Computed values

## Sn2BaCs2Te4 in No. 12
r²SCAN results
cell volume (18 atoms): 776.3 Å³

## NiCr3S6O24 in No. 146
r2SCAN+U results
unit cell volume (hexagonal axes, Z = 3): 1265 Å³

## Ti2ScN2 in No. 71
GGA-PBEsol results
unit cell volume: 121.0 Å³
number of formula units Z: 2

## InBN2 in No. 115
mBEEF results
volume of the conventional unit cell (Z = 1): 39.84 Å³

## pyrochlore iridate Ir2Y2O7
r²SCAN results
cell volume: 1048 Å³
number of atoms in the cell: 88

## Mo3Te2Se2S2 in No. 156
r2SCAN+rVV10 results
unit cell volume (Z = 1): 197.0 Å³
volume per atom: 21.89 Å³

## Ga2SiO5 in No. 2
r²SCAN results
unit cell volume: 321.0 Å³
number of atoms in the cell: 32
volume per atom: 10.03 Å³

## MgZrO3 in P4mm
LDA results
remark: doubtful
unit-cell volume (Z = 1): 67.47 Å³
volume per atom: 13.49 Å³

## Cu4CoAl5 in P4/mmm
MACE-MPA-0 (machine-learned potential) results
volume of the unit cell: 128.1 Å³
number of formula units Z: 1

## LiPt3 in Pm-3m
SCAN results
cell volume (4 atoms): 55.15 Å³

## GaAu2Li4As in No. 8
PET-OMat-S (machine-learned potential) results
unit cell volume (16 atoms): 246.5 Å³
volume per atom: 15.41 Å³

## BiScV2O8 in P-3m1
r²SCAN results
cell volume (Z = 1): 176.5 Å³
volume per atom: 14.71 Å³

## Rb2LiAgThO4 in Cm
LDA results
volume of the conventional unit cell (Z = 2): 298.3 Å³

## MoZrN2 in No. 164
GGA-PBEsol results
unit cell volume: 43.38 Å³
number of formula units Z: 1
volume per atom: 10.85 Å³

## perovskite NbSrNO2
revPBE0 results
volume of the unit cell: 260.3 Å³
number of formula units Z: 4

## PaCl5 in No. 15
rev-vdW-DF2 results
conventional cell volume (24 atoms): 721.4 Å³
volume per atom: 30.06 Å³

## Nb3In2C in P4132
r²SCAN results
cell volume (Z = 4): 393.4 Å³

## AlPd6Ta in No. 123
HSE results
cell volume V (8 atoms): 118.4 Å³

## SbI in No. 12
rev-vdW-DF2 results
unit cell volume (Z = 8): 611.2 Å³

## HfHgCu2S3Se in No. 8
GGA-PBEsol results
volume of the conventional unit cell (16 atoms): 341.5 Å³

## Cd3Y in No. 63
GGA-PBEsol results
unit cell volume: 359.7 Å³
number of atoms in the cell: 16

## hexagonal close-packed Lu
PET-OMAD-S (machine-learned potential) results
cell volume (2 atoms): 54.07 Å³
volume per atom: 27.04 Å³

## Ta2RuRh in Fm-3m
LDA results
cell volume V (16 atoms): 244.9 Å³
volume per atom: 15.31 Å³

## Ni2Pt7 in No. 162
HSEsol results
volume of the conventional unit cell (Z = 1): 128.0 Å³